Calculated properties

r2SCAN run on Ir–GaSb(001) interface finished: interface energy E_int = 0.62 J m⁻²
r2SCAN run on monoclinic YPdF7 (P21/c, monoclinic) finished: Bader volume averaged over Y sites = 11.8 Å3, Bader volume averaged over Pd sites = 10.3 Å3, Bader volume averaged over F sites = 14.0 Å3
r2SCAN+rVV10 run on Na3PaNp2Te6 (C2/m) finished: cell volume per atom = 32.3 Å³ per atom
r2SCAN run on PuRu2 (Fd-3m) finished: real relative permittivity (n² − k²) at 633 nm = -6.7, imaginary part of the relative permittivity at 633 nm = 34
r2SCAN+rVV10 run on triclinic C22H12Br4FeO2S16 (P1, triclinic) finished: O 2p PDOS per atom integrated over occupied states = 4.5, oxygen 2p band centre (filled states only, Fermi level at zero) = -5.38 eV, S 3p PDOS per atom integrated over occupied states = 3.7, sulfur 3p band centre (filled states only, Fermi level at zero) = -5.02 eV, Br 4p PDOS per atom integrated over occupied states = 5.5, bromine 4p band centre (filled states only, Fermi level at zero) = -3.16 eV
r2SCAN+rVV10 with HSE06 band edges run on tetragonal ordered In0.75Al0.25Sb (I-42m, tetragonal), substitutional Mg impurity at the Al site (Mg_Al) finished: (0/-) defect level above the top of the valence band = 0.02 eV, (0/-) defect level below the bottom of the conduction band = 0.81 eV
r2SCAN+rVV10 run on γ-Bi2MoO6(100) covered by monoclinic Sr2B2O5(001) finished: separation work = 0.956 J m⁻², minimum distance across the interface d_min = 2.18 Å, interface dipole Δ = -1.98 eV
r2SCAN+rVV10 run on C9H11N3O2S (P-1) finished: valence-band separation Ev1 − Ev2 = 0.08 eV
r2SCAN + SOC run on marcasite-type OsAs2 (remark: The undoped crystal's own electrons and holes change the coefficient by 10 μV/K or more up to 10¹⁸ per cm³ at 600 K and up to 10¹⁹ at 900 K, and the second set's often at heavier doping and lower temperature too. Those values, of which some even have their sign reversed, hang on the gap, and on giving electrons and holes the same relaxation time. r2SCAN usually makes a gap too narrow. HSE06 gives these bands a gap of 1.20 eV) finished: undoped thermopower at 600 K with ∇T along a = -132 uV/K, undoped thermopower at 900 K with ∇T along a = -122 uV/K, thermopower S (undoped, b direction, 600 K) = -155 uV/K, thermopower S (undoped, b direction, 900 K) = -165 uV/K, Sc (undoped, 600 K) = -314 uV/K, Sc (undoped, 900 K) = -294 uV/K
r2SCAN+rVV10 run on orthorhombic ordered Cs0.5K1.5Se (Pmc21, orthorhombic) finished: theoretical electronic band gap = 2.58 eV
r2SCAN run on orthorhombic Sr3Au2Ga9 (Immm, orthorhombic) finished: imaginary part of the interband dielectric function at 0.5 eV = 59, imaginary part of the interband dielectric function at 0.75 eV = 66, imaginary part of the interband dielectric function at 1 eV = 52, imaginary part of the interband dielectric function at 1.25 eV = 36, imaginary part of the interband dielectric function at 1.5 eV = 28, imaginary part of the interband dielectric function at 2 eV = 25
HSE06 run on LaSbO3 (Pnma) finished: theoretical direct gap Eg^dir = 0.94 eV, D_calc = 6.55 g/cc, E_hull (compound itself excluded from the hull) = 353 meV per atom
r2SCAN run on monoclinic La2TmInO6 (P21/c, monoclinic) (remark: 4f levels left out) finished: convex hull distance ΔE_hull = 0.0 meV per atom, D_calc = 7.59 g/cc
HSE06 run on orthorhombic La2AgBiS5(101) surface (Pnma, orthorhombic), top layer 2 S, then S, from the bulk band edges finished: E_vac − E_VBM = 6.24 eV
HSE06 run on rhombohedral KSmTe2 (R-3m, rhombohedral) finished: relaxation-time-normalized electrical conductivity of the undoped crystal parallel to the a axis at 900 K = 0.00014 ×10¹⁸ per Ω m s, intrinsic c-axis conductivity normalised by the relaxation time τ at 900 K = 4.2e-05 ×10¹⁸ per Ω m s
r2SCAN with HSE06 band edges run on Mg–β-Ga2O3(010) interface (remark: this method failed its lab check) finished: φBn = -0.02 eV, φBp = 4.21 eV
r2SCAN run on orthorhombic Pd8Zn2In (Immm, orthorhombic) finished: DOS at the Fermi level = 0.44 per eV per atom
HSE06 + SOC run on α-quartz GeO2 (P3121), electrons finished: thermoelectric power at 600 K and a carrier density of 1e+18 cm⁻³ = -471 uV/K, thermoelectric power at 600 K and a carrier density of 1e+19 cm⁻³ = -276 uV/K, thermoelectric power at 600 K and a carrier density of 1e+20 cm⁻³ = -108 uV/K
rigid-ion Morse (force field) run on Ruddlesden-Popper Ba2SnO4, +3% shear strain between [001] and [100] finished: lowest zone-center optical phonon frequency (negative if imaginary) = 86.51 cm⁻¹
r2SCAN + SOC run on ZnCN2 (I-42d), holes finished: thermoelectric power at 600 K and a carrier density of 1e+18 cm⁻³ = 786 uV/K, thermoelectric power at 600 K and a carrier density of 1e+19 cm⁻³ = 587 uV/K, thermoelectric power at 600 K and a carrier density of 1e+20 cm⁻³ = 389 uV/K, thermoelectric power at 600 K and a carrier density of 1e+21 cm⁻³ = 194 uV/K
r2SCAN+U run on monoclinic CaV2O6 (C2/c, monoclinic) finished: D_calc = 2.75 g/cc, E_hull (compound itself excluded from the hull) = 9 meV per atom
r2SCAN+rVV10 run on monoclinic Au2(O2)F6 (C2, monoclinic) (remark: the magnetic order is undecided) finished: net spin moment = 0.00 μB/atom
r2SCAN run on orthorhombic ordered Mg0.25Zn0.75O (Pmn21, orthorhombic) (remark: signs depend on the cell's orientation) finished: ionic contribution to the Pockels coefficient r33 = -0.56 pm/V, ionic contribution to the Pockels coefficient r13 = 0.51 pm/V, ionic contribution to the Pockels coefficient r23 = 0.51 pm/V, ionic contribution to the Pockels coefficient r42 = 0.27 pm/V, ionic contribution to the Pockels coefficient r51 = 0.25 pm/V
r2SCAN+rVV10 with HSE06 band edges run on tetragonal Ag2BaGeS4(001) on top of tetragonal HfO2(001) finished: VBO (film − the substrate) = 3.35 eV, CBO (film − the substrate) = -1.33 eV
r2SCAN with HSE06 band edges run on triclinic La3Mo4O16F (P-1, triclinic), vacancy on the O sublattice (V_O), site 2i at 0.45 0.83 0.0, in the growth that favours it most (remark: further charges may be stable) finished: ΔHf (EF = E_VBM + Eg/2) = 0.21 eV
r2SCAN+rVV10 with HSE06 band edges run on tetragonal Sn(100)/cubic SrS(100) interface (remark: this method failed a lab check: a barrier's change between two metals on one substrate) finished: φBn = 1.59 eV, φBp = 1.83 eV
Stillinger-Weber (force field) run on Zn5S2Se2Te (R3m), +1.5% biaxial strain in the (10-10) plane finished: lowest zone-center optical phonon frequency (negative if imaginary) = 46.16 cm⁻¹
r2SCAN with HSE06's shift run on amorphous In32Zn29Sn28Zr11 oxide (remark: a learned potential made the glass) finished: index of refraction at 633 nm = 2.086
r2SCAN run on a-Ca0.6Al0.3Ga0.1 (remark: a learned potential made the glass) finished: cv (harmonic, 100 K) = 0.440 J/g·K, cv (harmonic, 150 K) = 0.531 J/g·K, cv (harmonic, 200 K) = 0.573 J/g·K, cv (harmonic, 250 K) = 0.594 J/g·K, cv (harmonic, 300 K) = 0.607 J/g·K, cv (harmonic, 400 K) = 0.619 J/g·K
HSE06 + SOC run on AuAsSe (Pca21) finished: intrinsic Seebeck coefficient at 600 K = -115 uV/K, intrinsic Seebeck coefficient at 900 K = -73 uV/K
r2SCAN run on hexagonal ScTiGe (P-62m, hexagonal) finished: partial DOS of Sc 3d states at EF per eV and Sc atom = 0.56, partial DOS of Ti 3d states at EF per eV and Ti atom = 0.83, partial DOS of Ge 4s states at EF per eV and Ge atom = 0.008, partial DOS of Ge 4p states at EF per eV and Ge atom = 0.14
r2SCAN+rVV10 run on orthorhombic SiSe2(100) covered by tetragonal BaCu2O2(100) finished: separation work = 0.31 J m⁻², minimum distance across the interface d_min = 2.30 Å, interface dipole Δ = -0.15 eV